BEEF-vdW run on Hf2SnC MAX phase (P6_3/mmc, #194) finished: volume of the conventional unit cell = 140.5 Å³, number of formula units Z = 2, volume per atom = 17.56 Å³
r2SCAN run on orthorhombic Ca3Co7Ni2B6 (Cmmm, #65) finished: volume of the conventional unit cell (Z = 2) = 384.8 Å³, volume per atom = 10.69 Å³
MEAM (force field) run on orthorhombic Fe4Co (Fmmm, #69) finished: volume of the conventional unit cell (20 atoms) = 232.0 Å³
r2SCAN run on orthorhombic LaCu (Pnma, #62) finished: volume of the conventional unit cell = 196.6 Å³, number of atoms in the cell = 8
r2SCAN run on rhombohedral Li5Ge2 (R-3m, #166) finished: volume of the conventional unit cell (hexagonal axes) = 309.8 Å³, number of atoms in the cell = 21
PBEsol run on rutile ZnF2 (P42/mnm) finished: volume of the conventional unit cell (Z = 2) = 69.63 Å³
r2SCAN+rVV10 run on trigonal InGe2SbTe5 (P3m1, #156) finished: volume of the conventional unit cell = 268.5 Å³, number of formula units Z = 1, volume per atom = 29.83 Å³
LDA run on trigonal Fe2Mn (P-3m1, #164) finished: volume of the conventional unit cell (3 atoms) = 30.80 Å³
LAK run on HfPd2Al (I4/mmm) finished: volume of the conventional unit cell (8 atoms) = 135.4 Å³
PBEsol run on rhombohedral CsNa2Sb (R-3m, #166) finished: volume of the conventional unit cell (hexagonal axes) = 447.5 Å³, number of atoms in the cell = 12, volume per atom = 37.29 Å³
r2SCAN run on triclinic Sr16AcBi8Sc7O48 (P-1, #2) finished: volume of the conventional unit cell = 1132 Å³, number of formula units Z = 1
r2SCAN run on cubic perovskite YPd3B finished: volume of the conventional unit cell (Z = 1) = 79.00 Å³